* Sc2Ti3N4 (P-3m1): PBEsol volume 11.0 Å³/atom
* Ca2Rh5AlB2 (#127): r²SCAN states at the Fermi level 0.29 per eV per atom
* tetragonal CdGeAs2(110)/tetragonal AgInS2(110) stack: r2SCAN+rVV10 with HSE06 band edges (remark: not checked against measurements) valence offset (film less substrate) 0.93 eV, conduction offset (film less substrate) -0.07 eV
* Ta3Fe (#11): r²SCAN nearest neighbours (Ta–Fe) 2.44 Å
* La2YGa3Al2O12 (#142): r²SCAN volume 11.9 Å³/atom
* stannite-type Cu2MnSnSe4, at 300 K: r²SCAN median free path (heat carriers) 150 nm, median speed (heat carriers) 2.1 km/s, median lifetime (heat carriers) 69 ps
* LiVPtCd (#216): TM energy of formation -0.15 eV/atom
* Ti2CSb (#194): PBEsol density of states within about 0.2 eV of the Fermi level 0.677 states/eV per atom
* Na3I2Br (Immm): r2SCAN+rVV10 nearest neighbours (Na–Br) 2.99 Å, nearest neighbours (Na–I) 3.13 Å
* MgTaPt2 (#225): vdW-DF3-opt2 (remark: without LO-TO splitting) top optical phonon 279 cm-1
* Li2MnFe(BO3)2 (#9): r2SCAN+U volume 9.9 Å³/atom
* YPdSi2 (#62): r²SCAN resistivity times mean free path along worst axis 26.3 ×10⁻¹⁶ Ω m²
* Zr3Zn3C (#227): r²SCAN unscreened plasma energy of free electrons 1.73 eV, sunlight absorbed by an opaque piece 45 %, daylight through a 10 nm film 27 %, mean interband ε2 from 800 to 2500 nm 39
* Tm6Co2Ga (#71): r²SCAN states at the Fermi level 0.63 per eV per atom
* Y5Bi4P (#87): r2SCAN+rVV10 resistivity times mean free path along worst axis 71.3 ×10⁻¹⁶ Ω m²
* La3ScZn4 (#123): r²SCAN plasma frequency 3.18 eV, rms Fermi velocity 3.04 ×10⁵ m/s, resistivity times mean free path 17.1 ×10⁻¹⁶ Ω m², lowest plasma frequency 1.78 eV, highest plasma frequency 3.69 eV, resistivity times mean free path along best axis 13.2 ×10⁻¹⁶ Ω m²
* MgZr(BO3)2 (#148): r²SCAN theoretical band gap 4.84 eV
* PdAl6Ge2 (#189): r²SCAN nearest neighbours (Al–Ge) 2.55 Å, nearest neighbours (Pd–Al) 2.57 Å
* Ta2NbIr3In3 (#38): optB88-vdW density of states within about 0.2 eV of the Fermi level 0.432 states/eV per atom
* Zr3GeO8 (#121), sodium incorporated on the zirconium sublattice (8-fold site), 1 in 6: r2SCAN+D3(BJ)-ATM substitution energy 12.58 eV
* TlSiTe3 (#162): LDA energy of formation -0.05 eV/atom
* LiBaGe2 (#62): r2SCAN+SOC (remark: The undoped crystal's own electrons and holes change the coefficient by 10 μV/K or more up to 10²¹ per cm³ at 300 K, up to 10²¹ at 600 K and up to 10²¹ at 900 K, and the second set's often at heavier doping and lower temperature too. Those values hang on the overlap, and on giving electrons and holes the same relaxation time. r2SCAN can close a real gap. HSE06 gives these bands no gap) undoped conductivity over relaxation time (300 K) 170 ×10¹⁸ per Ω m s, undoped conductivity over relaxation time (600 K) 170 ×10¹⁸ per Ω m s, undoped conductivity over relaxation time (900 K) 170 ×10¹⁸ per Ω m s
* WAs2 (#12): MS-B86bl volume 16.8 Å³/atom
* Na2LiFe3O6 (#12): MACE-MPA-0 (machine-learned potential) bulk modulus 123 GPa